When rhombohedral NbHfMgLiO6 (R3) is calculated with r2SCAN, the cell volume (hexagonal axes) is 338.7 Å³, the number of formula units Z is 3 and the volume per atom is 11.29 Å³.

When cubic perovskite lead zirconate is calculated with MACE-MPA-0 (machine-learned potential), the cell volume is 74.46 Å³, the number of formula units Z is 1 and the volume per atom is 14.89 Å³.

We ran PBEsol on trigonal iron aluminum silicide (Fe3Al2Si) (P-3m1) and found that its cell volume is 65.82 Å³, its number of atoms in the cell is 6 and its volume per atom is 10.97 Å³.

We ran SevenNet-l3i5 (machine-learned potential) on orthorhombic intermetallic Ti2Tl3 (Fdd2) and found that its cell volume (Z = 8) is 880.9 Å³.

We ran r²SCAN+rVV10 on trigonal intermetallic Ti2Ta (P3m1) (remark: doubtful: this method may have relaxed the cell to another structure than the given one) and found that its cell volume (Z = 4) is 207.8 Å³.

We ran PBEsol on orthorhombic CsB3C5 (Amm2) and found that its cell volume (Z = 2) is 283.2 Å³.

When orthorhombic intermetallic IrCuAl2 (Cmme) is calculated with PBEsol, the cell volume (16 atoms) is 211.8 Å³.

When Cd2YPO6 (R-3) is calculated with LDA, the cell volume (hexagonal axes, 30 atoms) is 326.4 Å³.

We ran PET-OMat-S (machine-learned potential) on triclinic Cd2MgPbTeSSe2 (P1) and found that its cell volume (Z = 1) is 249.6 Å³ and its volume per atom is 31.20 Å³.

When Li4SnO4 (P-1) is calculated with MACE-MPA-0 (machine-learned potential), the cell volume (18 atoms) is 195.9 Å³ and the volume per atom is 10.88 Å³.

When trigonal zirconium tantalum germanide (Zr3TaGe2) (P-3m1) is calculated with PET-OMat-S (machine-learned potential), the cell volume (6 atoms) is 114.0 Å³.

We ran r²SCAN+rVV10 on rhombohedral rubidium lead bismuth selenide (RbPb2BiSe4) (R3m) and found that its cell volume (hexagonal axes) is 735.4 Å³ and its number of atoms in the cell is 24.